First-principles data

Within CHGNet 0.3.0 (machine-learned potential), LaFe₂BiO₆ in R32, No. 155 is found to have a unit-cell volume (hexagonal axes) of 371.7 Å³ and a number of atoms in the cell of 30.
Within PET-OMat-S (machine-learned potential), Ta8In in I4/mmm is found to have a unit-cell volume of 336.6 Å³, a number of atoms in the cell of 18 and a volume per atom of 18.70 Å³.
Mo₄ZnSiC₂ in P6̄m2, No. 187 was studied in GGA-PBEsol, where its unit-cell volume (8 atoms) equals 102.1 Å³ and its volume per atom equals 12.76 Å³.
Within r²SCAN, MgCd₃Ti₄N₈ in P1, No. 1 is found to have a unit-cell volume (16 atoms) of 217.6 Å³ and a volume per atom of 13.60 Å³.
Within HSE, LaNiGe₂Sn in I4mm, No. 107 is found to have a unit-cell volume (10 atoms) of 204.7 Å³.
Within HSE, CdHg₃Se₂STe in Cm, No. 8 is found to have a unit-cell volume of 478.5 Å³ and a number of atoms in the cell of 16.
Within GGA-PBEsol, Na₂SnCl₄ in Cmmm, No. 65 is found to have a unit-cell volume of 370.9 Å³, a number of atoms in the cell of 14 and a volume per atom of 26.50 Å³.
Within MACE-MPA-0 (machine-learned potential), Ba₂ZrTiO₆ in P4/mmm, No. 123 is found to have a unit-cell volume of 142.4 Å³ and a number of formula units Z of 1.
Cs₂TaBr₆ in Fm3̄m, No. 225 was studied in LDA, where its unit-cell volume (Z = 4) equals 1108 Å³ and its volume per atom equals 30.77 Å³.
Sr5Al5Sn in P-6m2 was studied in r²SCAN, where its unit-cell volume (Z = 1) equals 317.2 Å³ and its volume per atom equals 28.84 Å³.
Within r²SCAN, Mo₂AlRh in Cmmm, No. 65 is found to have a unit-cell volume (8 atoms) of 118.1 Å³.
Within Stillinger-Weber (force field), Zn3HgS2Se2 in Cm is found to have a unit-cell volume (16 atoms) of 362.1 Å³.